Calculated properties

SbNO$_{2}$F$_{6}$ in No. 65, under an applied pressure of 8 GPa / r2SCAN+D3(BJ) / median energy of the optical transitions 11.43 eV
tetragonal caesium lead bromide / TASK / median energy of the optical transitions 7.993 eV
chalcopyrite CuGaS2 in I-42d / r2SCANh / median energy of the optical transitions 6.658 eV
CaPO$_{3}$ in No. 148 / Hartree-Fock / median energy of the optical transitions 17.19 eV
BaHgO$_{2}$ in No. 166 / RS-DDH / median energy of the optical transitions 9.246 eV
chalcopyrite MgSiAs2 in I-42d, +0.75% shear strain between [100] and [001] / TASK / median energy of the optical transitions 5.468 eV
caesium hexafluorotantalate in No. 166, using the RbTaF$_{6}$ cell parameters / DFT (r2SCAN) / median energy of the optical transitions 13.11 eV
KSc$_{2}$NbO$_{6}$ in No. 146 / DFT (r2SCAN) / median energy of the optical transitions 8.067 eV
beta-mercury(II) sulfide in No. 216 / mBJ / median energy of the optical transitions 4.400 eV